Computed values

Nb2RhCo2 (space group P4/mbm) by PBEsol -> E_f -0.28 eV atom⁻¹
orthorhombic ordered YP0.75Sb0.25 (space group Cmmm, orthorhombic) by r2SCAN -> E_f -1.72 eV atom⁻¹
orthorhombic Au2 In1 Sn1 Sr1 (space group Imm2, orthorhombic) by r2SCAN+rVV10 -> E_f -0.51 eV atom⁻¹
InCu3S2 (space group C2/m) by LDA (remark: doubtful: it includes the strain energy of another functional's geometry) -> E_f -0.19 eV atom⁻¹
monoclinic C6 La1 Rh3 Y2 (space group C2, monoclinic) by rev-vdW-DF2 (remark: doubtful: it includes the strain energy of another functional's geometry) -> E_f -0.36 eV atom⁻¹
tetragonal Ag2 O4 Si1 Zn1 (space group I-4, tetragonal) by r2SCAN -> E_f -1.60 eV atom⁻¹
monoclinic Ag1 Br1 O4 Tc1 (space group C2/m, monoclinic) by r2SCAN -> E_f -1.01 eV atom⁻¹
tetragonal Ni3 Pt1 (space group I4/mmm, tetragonal) by r2SCAN -> E_f -0.09 eV atom⁻¹
monoclinic Ni1 O5 Si1 Ti1 (space group C2/m, monoclinic) by r2SCAN+U -> E_f -2.53 eV atom⁻¹
TiVBr6 (space group P-31m) by r2SCAN+U+rVV10 -> E_f -1.22 eV atom⁻¹
BaAgS2 (space group P4/mmm) by r2SCAN+rVV10 -> E_f -1.25 eV atom⁻¹
trigonal C2 Zr3 (space group P-3m1, trigonal) by LDA -> E_f -0.82 eV atom⁻¹
monoclinic S6 Si2 Zr1 (space group C2/c, monoclinic) by r2SCAN+rVV10 -> E_f -1.09 eV atom⁻¹
cubic Nb1 Pt7 (space group Fm-3m, cubic) by HSE06 (remark: doubtful: it includes the strain energy of another functional's geometry) -> E_f -0.36 eV atom⁻¹
orthorhombic O15 Y2 Zr6 (space group Amm2, orthorhombic) by r2SCAN -> E_f -3.73 eV atom⁻¹
tetragonal Mo5Si3 (space group I4/mcm, tetragonal) by r2SCAN+rVV10 -> E_f -0.41 eV atom⁻¹ [expt.: formation enthalpy = -285 kJ/mol (298 K)]